Simulation summary

We ran HSE on BaZn2(AsO4)2 in R-3 and found that its theoretical least direct gap is 4.79 eV and its theoretical band gap with spin-orbit coupling is 4.79 eV.
When C6H6IKO4S in P2_1/c is calculated with HSE, the theoretical least direct gap is 4.68 eV, the theoretical band gap with spin-orbit coupling is 4.56 eV and the theoretical least direct gap with spin-orbit coupling is 4.58 eV.
We ran r²SCAN+U on Cd2MnO6Pa in P-1 and found that its theoretical least direct gap is 1.85 eV and its theoretical band gap with spin-orbit coupling is 1.66 eV.
When Ca2IrO6Sn in P2_1/c is calculated with HSE, the theoretical least direct gap is 1.72 eV.
We ran HSE on As2Ba5O12S2 in Pm and found that its theoretical least direct gap is 3.84 eV and its theoretical band gap with spin-orbit coupling is 3.84 eV.
When Bi3DyO13PbSi3 in P-3 is calculated with HSE (remark: 4f levels left out), the theoretical least direct gap is 4.86 eV.
We ran HSE on C2KO6Yb in C2/c and found that its theoretical least direct gap is 4.08 eV.
When BLiO4Si in I-4 is calculated with HSE, the theoretical least direct gap is 9.06 eV, the density is 2.76 g/cm³ and the energy above competing phases is -2 meV/atom.
When DyS2Tl in R-3m is calculated with HSE (remark: 4f levels left out), the theoretical least direct gap is 3.20 eV, the theoretical band gap with spin-orbit coupling is 1.93 eV and the theoretical least direct gap with spin-orbit coupling is 3.13 eV.
We ran r²SCAN0 on BaMnO3 in P6_3mc and found that its theoretical least direct gap is 5.09 eV.
We ran HSE on LiPuRbS3 in Cmcm and found that its theoretical least direct gap is 1.85 eV.
We ran HSE on K2Zn3SnAs4 in Cm and found that its theoretical least direct gap is 0.23 eV, its theoretical band gap with spin-orbit coupling is 0.17 eV and its theoretical least direct gap with spin-orbit coupling is 0.17 eV.
When CoGa2O5 in P-1 is calculated with r²SCAN+U, the theoretical least direct gap is 1.53 eV.
We ran r²SCAN+rVV10 on CdMg2S3 in Cc and found that its theoretical least direct gap is 3.07 eV.
When CsMnBr3 in P63/mmc is calculated with HSEsol, the theoretical least direct gap is 4.67 eV.
When Sr2Ag2US6 in C2/m is calculated with r²SCAN+rVV10, the theoretical least direct gap is 0.47 eV and the theoretical band gap with spin-orbit coupling is 0.33 eV.
We ran HSE on CsPuO2(CO3) in P63/mmc and found that its theoretical least direct gap is 4.62 eV.
When Bi2K2S6U in C2/m is calculated with HSE, the theoretical least direct gap is 2.59 eV.
We ran HSE on F3RbV in Pm-3m and found that its theoretical least direct gap is 4.31 eV.
When Gd3InO6 in R-3 is calculated with HSE, the theoretical least direct gap is 5.20 eV and the theoretical band gap with spin-orbit coupling is 4.96 eV.
We ran HSE on AgCuF6Fr2 in I4/mmm and found that its theoretical least direct gap is 2.02 eV and its theoretical band gap with spin-orbit coupling is 1.84 eV.
When Fe2MgO4 in I-43d is calculated with HSE, the theoretical least direct gap is 3.48 eV.
We ran HSE on Ba2Ni2O5Pd in I-4m2 and found that its theoretical least direct gap is 2.43 eV.
We ran HSE on C8H12N6O3 in P-1 and found that its theoretical least direct gap is 4.36 eV and its theoretical band gap with spin-orbit coupling is 4.30 eV.